{"formula": "CuPt₂", "sg": "No. 139", "xc": "r2SCAN", "volume of the conventional unit cell (6 atoms) [Å³]": 84.40}
{"formula": "Li₄Sn", "sg": "No. 166", "xc": "r2SCAN", "volume of the conventional unit cell (hexagonal axes) [Å³]": 269.4, "number of formula units Z": 3}
{"formula": "Ba₂CdNRu", "sg": "No. 123", "xc": "r2SCAN", "volume of the conventional unit cell [Å³]": 130.4, "number of formula units Z": 1}
{"formula": "NNi₄", "sg": "No. 215", "xc": "PBEsol", "volume of the conventional unit cell (5 atoms) [Å³]": 51.58}